DFT results

At the PBEsol on HSE06 bands + spin-orbit coupling level, BGaP<sub>2</sub> (#115) (remark: doubtful) shows an electron mobility at 300 K (in the basal plane) of 895.0 cm²/(V s) and a hole mobility at 300 K (along c) of 733.9 cm²/(V s).